Calculated properties

- hexagonal SrAuAs (P63/mmc): r²SCAN lowest optical phonon frequency at Γ (imaginary shown as negative) 51.89 cm-1
- tetragonal CoMn2Ni (P4/mmm), with the lattice vectors of CoPt2Ni: SevenNet-l3i5 (machine-learned potential) lowest optical phonon frequency at Γ (imaginary shown as negative) 83.56 cm-1
- monoclinic Sr6AgN (C2/m): HSE06 lowest optical phonon frequency at Γ (imaginary shown as negative) 45.45 cm-1
- monoclinic LuInNb2O8 (Cm): HSE06 lowest optical phonon frequency at Γ (imaginary shown as negative) 62.12 cm-1
- Na2CuRhCl6 (R3): PET-OMat-S+D3(BJ) (machine-learned potential) (remark: doubtful: it relaxed to a cell whose proportions differ from the given one's by over 8%) lowest optical phonon frequency at Γ (imaginary shown as negative) 71.67 cm-1
- 4H-ZnS (P63mc): PBEsol lowest optical phonon frequency at Γ (imaginary shown as negative) 56.91 cm-1, lattice thermal conductivity (κ_xx + κ_yy + κ_zz)/3 at room temperature 34.68 W m⁻¹ K⁻¹, κ_L perpendicular to c at room temperature 35.21 W m⁻¹ K⁻¹, κ_ph ∥ c at room temperature 33.63 W m⁻¹ K⁻¹, directionally averaged lattice thermal conductivity at room temperature without isotope scattering 39.16 W m⁻¹ K⁻¹; vs experiment: ZnS (cubic, F-43m): thermal conductivity 0.27 W/(cm K), or 27 W/(m K) (300 K), thermal conductivity 26.6 W/(m K) (single crystal, 298 K); ZnS (wurtzite, P63mc): thermal conductivity 27 W/(m K) (in the basal plane)
- Cs3Cd2Cl7 (I4/mmm): SevenNet-0 (machine-learned potential) lowest optical phonon frequency at Γ (imaginary shown as negative) 24.00 cm-1
- tetragonal Sr2Ca2As2S (I4/mmm): HSE06 lowest optical phonon frequency at Γ (imaginary shown as negative) -29.00 cm-1